Simulation summary

At the TM level, ordered SbSe<sub>1.5</sub>S<sub>0.5</sub> [#8] (remark: doubtful: it includes the strain energy of another functional's geometry) shows an energy of mixing ΔE<sub>mix</sub> (reference states: SbSe<sub>2</sub> and SbS<sub>2</sub>, both in space group C2/m) of -1.268 meV/atom.